Computed values

MnTiSb [P4/nmm] | PBEsol | wavenumber of the lowest-lying optical phonon at the Brillouin zone centre (negative if imaginary) 100.9 1/cm
ZnCoHf [Cmcm], +0.75% uniaxial deformation along [100] | r²SCAN | wavenumber of the lowest-lying optical phonon at the Brillouin zone centre (negative if imaginary) 120.3 1/cm
La2CuAl3 [Cm] | PBEsol | wavenumber of the lowest-lying optical phonon at the Brillouin zone centre (negative if imaginary) 72.69 1/cm
PtTi$_3$ [Pm$\bar{3}$n] | PET-OMat-S (machine-learned potential) | wavenumber of the lowest-lying optical phonon at the Brillouin zone centre (negative if imaginary) 113.5 1/cm